r2SCAN+rVV10 run on Ba2SrZn2Ge2 (R-3m) finished: electrons per atom (filled shells, Ba 5p) = 6.0, band centre from the Fermi level (filled shells, Ba 5p) = -14.34 eV, electrons per atom (filled shells, Zn 3d) = 10, band centre from the Fermi level (filled shells, Zn 3d) = -7.57 eV, electrons per atom (filled shells, Ge 4s) = 1.7, band centre from the Fermi level (filled shells, Ge 4s) = -8.44 eV
r2SCAN run on BaAg2Au9 (R-3m, No. 166) finished: electrons per atom (filled shells, Ba 5p) = 6.0, band centre from the Fermi level (filled shells, Ba 5p) = -13.77 eV, electrons per atom (filled shells, Ag 4d) = 9.9, band centre from the Fermi level (filled shells, Ag 4d) = -4.14 eV, electrons per atom (filled shells, Au 5d) = 9.8, band centre from the Fermi level (filled shells, Au 5d) = -4.51 eV